At the HSE06 with spin–orbit coupling level, holes in SrCaO2 (space group I41/amd) shows a thermoelectric power (TEP) at 600 K with doping of 1e+18 per cubic centimetre of 829 μV K⁻¹, a thermoelectric power (TEP) at 600 K with doping of 1e+19 per cubic centimetre of 631 μV K⁻¹, a thermoelectric power (TEP) at 600 K with doping of 1e+20 per cubic centimetre of 434 μV K⁻¹ and a thermoelectric power (TEP) at 600 K with doping of 1e+21 per cubic centimetre of 247 μV K⁻¹.
According to r²SCAN+U with spin–orbit coupling, conduction-band electrons in cubic Rb2NiF6 (space group Fm-3m) (remark: The electrons are so heavy that they may hop rather than move in bands, which the calculation assumes) has a thermoelectric power (TEP) at 600 K with doping of 1e+18 per cubic centimetre of -807 μV K⁻¹, a thermoelectric power (TEP) at 600 K with doping of 1e+19 per cubic centimetre of -608 μV K⁻¹, a thermoelectric power (TEP) at 600 K with doping of 1e+20 per cubic centimetre of -410 μV K⁻¹ and a thermoelectric power (TEP) at 600 K with doping of 1e+21 per cubic centimetre of -212 μV K⁻¹.
According to r²SCAN with spin–orbit coupling, conduction-band electrons in cubic double perovskite Sr2ZnMoO6 has a thermoelectric power (TEP) at 600 K with doping of 1e+18 per cubic centimetre of -772 μV K⁻¹, a thermoelectric power (TEP) at 600 K with doping of 1e+19 per cubic centimetre of -574 μV K⁻¹, a thermoelectric power (TEP) at 600 K with doping of 1e+20 per cubic centimetre of -376 μV K⁻¹ and a thermoelectric power (TEP) at 600 K with doping of 1e+21 per cubic centimetre of -186 μV K⁻¹.
According to HSE06 with spin–orbit coupling, mobile holes (h⁺) in monoclinic GeO2 (space group C2) (remark: The holes are so heavy that they may hop rather than move in bands, which the calculation assumes) has a thermoelectric power (TEP) at 600 K with doping of 1e+18 per cubic centimetre of 815 μV K⁻¹, a thermoelectric power (TEP) at 600 K with doping of 1e+19 per cubic centimetre of 616 μV K⁻¹, a thermoelectric power (TEP) at 600 K with doping of 1e+20 per cubic centimetre of 418 μV K⁻¹ and a thermoelectric power (TEP) at 600 K with doping of 1e+21 per cubic centimetre of 224 μV K⁻¹.